Simulation summary

NbFeIrNi (space group Pmmm), Pd substituting for Ni, 1 in 8; r2SCAN; lattice constant a 3.777 Å; lattice constant b 3.786 Å; lattice constant c 3.789 Å; mean distance from the doped site to its 12 nearest neighbours 2.715 Å; change in volume per atom 1.122 %
C2As2F12N2Te4 (space group P21/c); HSE06+D3; lattice constant a 6.772 Å; lattice constant b 10.48 Å; lattice constant c 13.12 Å; density 3.695 g/cm³; mean distance to the nearest neighbour 1.800 Å; β of the conventional cell 114.8 °
SrAg2Ga (space group R-3m); r2SCAN; lattice constant a 4.588 Å; lattice constant c 16.06 Å; density 6.347 g/cm³; mean distance to the nearest neighbour 2.827 Å; shortest distance from Ga to its first shell of neighbours 2.701 Å; longest distance from Ga to its first shell of neighbours 2.701 Å
La3Bi2S (space group P-3m1), C_S, 1 in every 4 substituted; r2SCAN; lattice constant a 4.502 Å; lattice constant c 11.08 Å; mean distance from the doped site to its 6 nearest neighbours 2.860 Å; change in volume per atom -1.363 %